Computed values

Ag3PS4 in Pmn21 by DFT-PBEsol -> conventional cell volume 329.6 Å³, number of atoms in the cell 16
α′-Ag3In in Pm-3m by HSEsol -> conventional cell volume (4 atoms) 71.20 Å³
Ca2TiSnO6 in P4/mmm by PET-OMat-S (machine-learned potential) -> conventional cell volume (10 atoms) 126.3 Å³
TaMo4 in I4/m by CHGNet 0.3.0 (machine-learned potential) -> conventional cell volume (Z = 2) 162.8 Å³
Zn2Hg2SeTe3 in P3m1 by DFT-PBEsol -> conventional cell volume (8 atoms) 238.2 Å³
RhAgP2O8 in C2/m by DFT-r2SCAN -> conventional cell volume 287.9 Å³, number of formula units Z 2, volume per atom 11.99 Å³
Hf2Zr5B4N4 in P3m1 by DFT-r2SCAN -> conventional cell volume 181.3 Å³, number of atoms in the cell 15
Ru2NbIn in Fm-3m by DFT-r2SCAN -> conventional cell volume (Z = 4) 254.9 Å³